| Crystal | Space group | Method | Optical anisotropy Δn | Refractive index n |
|---|---|---|---|---|
| CuBiTe2 | P3m1 | r2SCAN, of the electrons alone, at long wavelengths | 0.980 | 5.168 |
| LiVO3 (lithium metavanadate) | R3c | r2SCAN, of the electrons alone, at long wavelengths | 0.287 | 2.337 |
| Ca5ZnO6 | C2/m | r2SCANh, of the electrons alone, at long wavelengths | 0.003 | 1.892 |
| TaAg3Te4 | P-43m | r2SCAN, of the electrons alone, at long wavelengths | 0.000 | 2.595 |